First-principles data

At the HSE06 hybrid DFT level, the (100) surface of tetragonal Ag₂ZnSiO₄ in I-4, No. 82 (12.4 Å film) shows a surface ionization potential (IP) of 7.26 eV.

According to r2SCAN with spin–orbit coupling, hexagonal SrCdOSe in P6₃mc, No. 186 has a spin-orbit-induced spin splitting in the valence band of 0.00 meV, a spin-splitting energy ΔE (CB) of 0.00 meV and a conduction-band spin-splitting constant α of 0.19 eV Å.

According to r2SCAN meta-GGA, hexagonal Y₄AlN₃ in P6₃/mmc, No. 194 has a volume per atom of 17.5 Å^3/atom.

According to r2SCAN meta-GGA, SrCuO2 in Cmcm has an elastic constant C11 of 117 GPa, an elastic constant C12 of 59.4 GPa, an elastic constant C13 of 37.1 GPa, an elastic constant C22 of 249 GPa, an elastic constant C23 of 102 GPa and an elastic constant C33 of 235 GPa.

At the r2SCAN meta-GGA level, the (101) surface of Mn3B2 in P4/mbm (7.7 Å film) shows a magnetization M of 1.20 μB/atom.

At the r2SCAN meta-GGA level, orthorhombic La₂IrPdGe₄ in Amm2, No. 38 shows an imaginary part of the interband dielectric function at 3 eV of 11 and an imaginary part of the interband dielectric function at 5 eV of 9.5.

According to r2SCAN meta-GGA, the (001) surface of orthorhombic DyCoSn in Pnma, No. 62 (terminated by Dy over Sn) (remark: 4f moments left out) has a magnetization integrated within the sphere around each topmost Co atom of 1.58 Bohr magnetons.

According to r2SCAN+rVV10, orthorhombic Rb₂PtTeS in Imm2, No. 44 has a theoretical bandgap of 1.26 eV.